First-principles data

compound & symmetry & method & calculated band gap E$_g$ [eV] \\
\hline
V5Ru6Ga & Cmmm & r²SCAN & 0.00 \\